Simulation summary

Formula  Symmetry  System  Functional  Result
Rb2HfO3  Cmcm  (100) surface  r2SCAN  surface energy 0.45 J/m²
Fe5NaO8  P4_332, No. 212  -  r2SCAN+U  calculated band gap 2.13 eV
Sc2Rb3Cl9  R-3c, No. 167  -  r2SCAN+rVV10 shifted to the HSE06 gap  refractive index at long wavelengths 1.74; electronic permittivity 3.02; refractive index at 589 nm 1.77; birefringence at long wavelengths 0.021; birefringence at 589 nm 0.023; Abbe number 35
AlBN2  Pmn2_1, No. 31  -1% biaxial strain in the (001) plane  PBEsol  volume 7.9 Å³ per atom
CuKSe  P4/nmm, No. 129  -  HSE06  mean electron effective mass 0.19 electron masses
Mg2Cu5Zn  P4/mmm  -  r2SCAN  resistivity times mean free path along worst axis 8.39 ×10⁻¹⁶ Ω m²
C10H10ClNO  P2_1, No. 4  -  r2SCAN+rVV10  elastic constant (C44) 6.5 GPa; elastic constant (C55) 9.6 GPa; elastic constant (C66) 6.1 GPa; elastic constant (C15) -3.4 GPa; elastic constant (C25) 4.1 GPa; elastic constant (C35) -5.5 GPa
SnSr2Se3F2  Pnma, No. 62  at 300 K  r2SCAN  frequency below which heat is carried (50%) 36 cm-1; frequency below which heat is carried (90%) 200 cm-1